DFT results

Ba(SCN)Cl [#11] by r²SCAN => Frohlich constant for electrons 4.60, polaron binding energy for electrons 120 meV, effective mass of the electron polaron 4.0 m₀, hole Fröhlich coupling constant 7.37, average ħω_LO 24 meV
Tm3Au3Sb4 [I-43d] by r²SCAN => Frohlich constant for electrons 0.209, polaron binding energy for electrons 2.6 meV, effective mass of the electron polaron 0.28 m₀, hole Fröhlich coupling constant 0.346, binding energy E_pol of a hole polaron 4.3 meV, m_pol (holes) 0.76 m₀
Sr2GeP2 [#14] by r2SCAN+rVV10 and r2SCAN => Frohlich constant for electrons 0.766, polaron binding energy for electrons 22 meV, effective mass of the electron polaron 0.59 m₀, hole Fröhlich coupling constant 0.965, binding energy E_pol of a hole polaron 28 meV, m_pol (holes) 1.2 m₀
bromapatite (Ca5(PO4)3Br) by r²SCAN => Frohlich constant for electrons 2.86, polaron binding energy for electrons 157 meV, effective mass of the electron polaron 0.90 m₀, average ħω_LO 53 meV
Ca3SiO4Br2 [#2] by r²SCAN => Frohlich constant for electrons 3.13, polaron binding energy for electrons 117 meV, effective mass of the electron polaron 0.78 m₀, average ħω_LO 36 meV
La2Ta2O7F2 [#12] by r²SCAN => Frohlich constant for electrons 5.24, polaron binding energy for electrons 409 meV, average ħω_LO 73 meV
Ca2MgO3 [#164] by r²SCAN => Frohlich constant for electrons 2.54, polaron binding energy for electrons 196 meV, effective mass of the electron polaron 1.2 m₀, hole Fröhlich coupling constant 3.49, binding energy E_pol of a hole polaron 272 meV, m_pol (holes) 3.2 m₀
Na6ZnS4 [#186] by r²SCAN => Frohlich constant for electrons 1.64, polaron binding energy for electrons 59 meV, effective mass of the electron polaron 0.41 m₀, hole Fröhlich coupling constant 3.49, binding energy E_pol of a hole polaron 129 meV, average ħω_LO 35 meV
Ba2Hf7O16 [#148] by r²SCAN => Frohlich constant for electrons 3.47, polaron binding energy for electrons 272 meV, hole Fröhlich coupling constant 4.69, binding energy E_pol of a hole polaron 374 meV, average ħω_LO 74 meV
HgZn3Se4 [#31] by r2SCAN+rVV10 and r2SCAN => Frohlich constant for electrons 0.398, polaron binding energy for electrons 9.2 meV, effective mass of the electron polaron 0.10 m₀, hole Fröhlich coupling constant 0.947, binding energy E_pol of a hole polaron 22 meV, average ħω_LO 23 meV